Simulation summary

spinel zinc thiochromite (Fd-3m); HSEsol; spin moment per Cr atom 2.80 μB